Q: What does r2SCAN+U give for Fe3(BO3)F3 in P63/m (at 600 K)?
A: The lattice thermal conductivity (a) is 2.0 W/(m K), the lattice thermal conductivity (b) is 2.0 W/(m K) and the lattice thermal conductivity (c) is 3.4 W/(m K).

Q: What does r²SCAN give for tetragonal V8Ir in I4/mmm, no. 139?
A: The lowest optical phonon at the zone centre (negative if imaginary) is 130.6 cm⁻¹.

Task: estimate the r²SCAN result for orthorhombic Ni3Rh2 in Immm, no. 71.
Answer: electrons per atom (filled shells, Ni 3d) 8.7, band centre from the Fermi level (filled shells, Ni 3d) -2.30 eV, electrons per atom (filled shells, Rh 4d) 8.3 and band centre from the Fermi level (filled shells, Rh 4d) -3.09 eV

Task: estimate the r²SCAN result for tetragonal ScCrPt6 in P4/mmm, no. 123.
Answer: shear modulus 95.5 GPa, Young's modulus 251 GPa, Poisson ratio 0.31, density 17.2 g/cm³, hydrostatic bulk modulus 225 GPa and universal anisotropy index 0.26

Q: What does r²SCAN give for orthorhombic ZnGaAl in Amm2, no. 38?
A: The states at the Fermi level is 0.33 per eV per atom.

Q: What does r²SCAN give for a lithium–phosphorus defect pair (LiGa–PN) in alpha-gallium(III) nitride (remark: Li_Ga–P_N can rearrange into a lower defect)?
A: The metastable transition level above valence band (+1/0) is 0.49 eV and the metastable transition level above valence band (0/-1) is 0.60 eV.

Task: estimate the r2SCAN+U result for triclinic Ra2V3HP6O22 in P-1, no. 2.
Answer: calculated least direct gap 1.63 eV and calculated band gap with spin-orbit coupling 1.57 eV

Task: estimate the PBEsol+DMFT result for orthorhombic FePd6Au5 in Cmmm, no. 65.
Answer: largest lasting moment of a d shell in the paramagnet 2.999 μB and largest instantaneous moment of a d shell 3.093 μB

Task: estimate the r²SCAN result for orthorhombic Ca6PdAu5 in Cmmm, no. 65.
Answer: electrons per atom (filled shells, Pd 4d) 9.7, band centre from the Fermi level (filled shells, Pd 4d) -2.70 eV, electrons per atom (filled shells, Au 5d) 9.8 and band centre from the Fermi level (filled shells, Au 5d) -4.81 eV

Q: What does HISS give for rhombohedral Hg3SnZnTe5 in R3m, no. 160?
A: The calculated band gap is 0.00 eV.

Q: What does r²SCAN give for the 99Ru Mössbauer spectrum of monoclinic Ce6Ru2Pb in C2/m, no. 12?
A: The isomer shift against Ru metal (Ru) is -0.06 mm/s, the quadrupole coupling (Ru) is 1.52 mm/s and the field gradient Vzz (Ru) is 19.7 ×10²¹ V/m².

Q: What does r2SCAN+rVV10 give for glassy (Ta2O5)0.242(ZrO2)0.398(HfO2)0.36 (remark: a learned potential made the glass)?
A: The density is 7.499 g/cm³, the Young's modulus is 116.433 GPa, the mean coordination of the cations is 6.188, the mean bond length is 2.065 Å and the formation energy is -3.409 eV/atom.

Q: What does PBE0 give for 6H-B phase of Ba3NiSb2O9 (remark: in its own antiferromagnetic order)?
A: The net magnetic moment is 0.00 μB per atom.

Q: What does r²SCAN give for the (11-20) surface of rhombohedral lead titanium oxide in R3m, no. 160 (remark: may be polar)?
A: The surface energy is 2.83 J/m².

Q: What does r2SCAN+rVV10 give for SnZn4Se5 in I-4m2?
A: The hole mass (harmonic mean over directions) is 0.798 m_e.

Q: What does MACE-MPA-0 (machine-learned potential) give for Cd3SnSe4 in I-42m (-1% uniaxial strain along [100])?
A: The lowest optical phonon at the zone centre (negative if imaginary) is 26.04 cm⁻¹.

Task: estimate the HSE06 result for orthorhombic AgSbS in Pnma, no. 62.
Answer: volume 27.4 Å³ per atom

Task: estimate the LDA result for Hf4CoGa in P4/mcc (remark: doubtful: it includes the strain energy of another functional's geometry).
Answer: formation energy -0.36 eV per atom

Task: estimate the r2SCAN+rVV10 result for tetragonal FrPbI2Br in P4/mmm, no. 123.
Answer: band centre from the valence band top (filled shells, Br 4p) -2.42 eV

Task: estimate the PBEsol result for orthorhombic Fe2Pd4CuPt in Cmmm, no. 65 (P = 4 GPa).
Answer: lowest optical phonon at the zone centre (negative if imaginary) 58.70 cm⁻¹

Q: What does r²SCAN give for Mg8SnBi2 in C2/m?
A: The shear modulus is 16.5 GPa, the Young's modulus is 43.5 GPa, the Poisson ratio is 0.32, the density is 4.58 g/cm³, the hydrostatic bulk modulus is 38.9 GPa and the universal anisotropy index is 1.2.

Q: What does r2SCAN+rVV10 give for CaY2Te4 in P2/m (at 600 K)?
A: The lattice thermal conductivity (a) is 1.9 W/(m K), the lattice thermal conductivity (b) is 2.3 W/(m K) and the lattice thermal conductivity (c) is 1.4 W/(m K).

Task: estimate the PBEsol result for tetragonal CsLiCdS2 in I-4m2, no. 119.
Answer: bulk modulus 28 GPa

Task: estimate the r²SCAN result for Ni2Pt6Al in C2/m.
Answer: site moments (Ni) 0.99 μB

Q: What does r2SCAN+rVV10 give for Rb2CeAg2Se4 in C2/m?
A: The energy above hull is 0.0 meV/atom, the cohesive energy is 3.82 eV/atom and the density is 5.56 g/cm³.

Task: estimate the HSE06 result for rhombohedral Ge3As2Se6 in R-3m, no. 166.
Answer: calculated least direct gap 0.59 eV and calculated band gap with spin-orbit coupling 0.55 eV

Task: estimate the r²SCAN result for tetragonal ZrCrB in P4/nmm, no. 129.
Answer: electrons outside the atoms per formula unit 0.04

Task: estimate the r²SCAN result for monoclinic Zr4Co2AsP in Pm, no. 6.
Answer: states at the Fermi level per eV per atom of its element (Zr 4d) 0.72, states at the Fermi level per eV per atom of its element (Co 3d) 0.71, states at the Fermi level per eV per atom of its element (As 4s) 0.012, states at the Fermi level per eV per atom of its element (As 4p) 0.16 and states at the Fermi level per eV per atom of its element (P 3p) 0.14

Task: estimate the r²SCAN result for tetragonal MgCrIr2 in P4/mmm, no. 123.
Answer: colour CIELAB (L*) 82, colour CIELAB (a*) -1, colour CIELAB (b*) 4 and colour CIELAB (C*) 4

Task: estimate the r2SCAN+rVV10 result for monoclinic ordered AgTe0.5S0.5 in Cm, no. 8.
Answer: mean electron effective mass 0.16 electron masses

Task: estimate the HSE06 result for a randomly substituted solid solution of ZnGexSi1−xP2 (x = 0.125) in I-42d, no. 122.
Answer: calculated band gap 1.99 eV

Q: What does r2SCAN shifted to the HSE06 gap give for monoclinic Na2SrZn2O4 in C2/m, no. 12?
A: The onset of direct absorption at 1 per μm is 3.41 eV, the calculated onset above band gap is 0.12 eV, the onset of direct absorption at 10 per μm is 4.35 eV, the direct absorption at 589 nm is 0.00 per μm and the efficiency of an ideal solar cell 0.5 μm thick by direct absorption is 1.6 %.